Calculated properties

Calculations on BaMgAg in P4/nmm with r2SCAN (remark: doubtful: the average over energy may be far from the value at the Fermi level itself, and can even change the other way) yield a density of states within about 0.2 eV of the Fermi level of 0.788 states/eV per atom.
With rev-vdW-DF2, we obtain for ordered PbGe₀.₄Si₀.₆ in Imm2 a density of states within about 0.2 eV of the Fermi level of 0.392 states/eV per atom.
With mBEEF, we obtain for ordered MoGe₀.₅Si₁.₅ in P4mm a density of states within about 0.2 eV of the Fermi level of 0.074 states/eV per atom.
With PBEsol, we obtain for NbCo₄Al in F4̄3m (ε = +1.5% along [001], all other strain components zero) a density of states within about 0.2 eV of the Fermi level of 1.253 states/eV per atom, an energy relative to the unstrained cell of 2.836 meV/atom and a uniaxial stress, positive in tension of 4.966 GPa.